First-principles data

Q: What does DFT (PBEsol) give for Pd3PtCu4 (space group Im-3m)?
A: The cell volume V (Z = 2) is 208.6 Å³.